Y2Ni2O7 [Fd-3m] | r2SCAN+U+rVV10 | magnetic moment: 0.00 μB per formula unit